trigonal Ba₂Zn₂O₂TeSe [P3m1]; HSE06 + SOC; undoped carriers of each sign (900 K) 1e+15 per cm³
orthorhombic BaCaZnTe₃ [Cmcm]; HSE06 + SOC; undoped carriers of each sign (900 K) 8.1e+14 per cm³
orthorhombic MgCdTeSe [I2₁2₁2₁]; r²SCAN + SOC; undoped carriers of each sign (900 K) 1.1e+15 per cm³
Ag5AuF6 [C2/m]; HSE06 + SOC; undoped carriers of each sign (900 K) 4.8e+15 per cm³